Computed values

[r²SCAN+rVV10] triclinic C22H13IO2 (#2): calculated least direct gap with spin-orbit coupling = 2.83 eV
[r²SCAN+rVV10] triclinic Re3Te4Cl (#2): calculated least direct gap with spin-orbit coupling = 0.70 eV
[r2SCAN] rhombohedral Sr2AuN (#166): calculated least direct gap with spin-orbit coupling = 0.66 eV
[r2SCAN] trigonal PbZn2F6 (#162): calculated least direct gap with spin-orbit coupling = 4.69 eV
[r2SCAN] orthorhombic LaAuOS (#67): calculated least direct gap with spin-orbit coupling = 1.24 eV
[r2SCAN] CsRbPbF6 (P312): calculated least direct gap with spin-orbit coupling = 4.63 eV
[r2SCAN] SrPtO3 (P63mc): calculated least direct gap with spin-orbit coupling = 2.27 eV